Computed values

Task: estimate the DFT (r2SCAN) result for CaAg$_4$Si$_2$ [Cmmm] (remark: metallic, and in good metals electrons carry most of the heat).
Answer: K/G 2.51, longitudinal speed of sound 4.46 km s⁻¹, transverse speed of sound 2.27 km s⁻¹, mean sound speed 2.55 km s⁻¹, Debye characteristic temperature 286 K and amorphous limit of the lattice thermal conductivity 0.71 W/mK